Q: What does r2SCAN give for Co6Li2CdSi3 (space group No. 65)?
A: The volume is 11.3 Å³ per atom.

Task: estimate the r2SCAN result for Co5InAl4 (space group No. 123).
Answer: mean Bader basin volume (Co) 17.0 Å³, mean Bader basin volume (In) 15.5 Å³ and mean Bader basin volume (Al) 5.2 Å³